Simulation summary

Task: estimate the DFT (r2SCAN) result for Fe5CoPt2 (space group R-3m).
Answer: largest atomic magnetic moment 3.20 Bohr magnetons, saturation magnetisation μ_0M_s 2.04 T, absolute spin polarisation at the Fermi level 62 % and lowest energy among non-FM spin configurations, referenced to FM 118.5 meV per magnetic atom

Task: estimate the DFT (r2SCAN) result for Y5Cu (space group C2/m).
Answer: logarithmic volume derivative of the magnetic moment 1.01 and bulk modulus (K) 44.7 GPa